{"formula": "diantimony trisulfide", "sg": "C2/m, no. 12", "case": "Mn replacing Sb, atomic position 4i: 0.13, 0, 0.49", "xc": "r2SCAN+rVV10 with HSE06 band edges", "remark": "further charges may be stable", "unpaired-spin count for q = +1": 3, "unpaired-spin count for q = 0": 4, "unpaired-spin count for q = -1": 5}